When K₂TaSbO₆ (space group Fm3̄m) is calculated with PET-OMAD-S (machine-learned potential), the conventional cell volume is 504.5 Å³ and the number of atoms in the cell is 40.
We ran r²SCAN on CuAgP₂N₄ (space group I4̄) and found that its conventional cell volume (Z = 2) is 165.3 Å³.
When Ag₃BiS₂Br₂ (space group R3̄m) is calculated with r2SCAN+rVV10, the conventional cell volume (hexagonal axes, 24 atoms) is 543.1 Å³.
When TaMo (space group Cmmm) is calculated with PBEsol, the conventional cell volume is 65.44 Å³ and the number of atoms in the cell is 4.
When K₂Au₂SnS₄ (space group P1̄) is calculated with vdW-DF-cx, the conventional cell volume is 479.5 Å³ and the number of formula units Z is 2.
When Mg₃PCl₃ (space group Pm3̄m) is calculated with BEEF-vdW, the conventional cell volume is 145.2 Å³, the number of formula units Z is 1 and the volume per atom is 20.74 Å³.
We ran r2SCAN+rVV10 on (O2)PbF5 (space group P-1) and found that its conventional cell volume is 120.4 Å³ and its number of formula units Z is 1.
We ran PBEsol on InTaO₄ (space group Cmmm) and found that its conventional cell volume (Z = 2) is 148.6 Å³.
We ran SCAN on SiSe₂ (space group I4̄2d) and found that its conventional cell volume is 313.9 Å³ and its number of formula units Z is 4.
We ran r²SCAN on Ca₂Tl₅Bi (space group I4/mmm) and found that its conventional cell volume (16 atoms) is 462.2 Å³.
When LiSrBiMoO₆ (space group Pna2₁) is calculated with r²SCAN, the conventional cell volume (40 atoms) is 656.8 Å³.
When BaZn(O2)2 (space group I-42d) is calculated with r²SCAN, the conventional cell volume is 358.3 Å³ and the number of formula units Z is 4.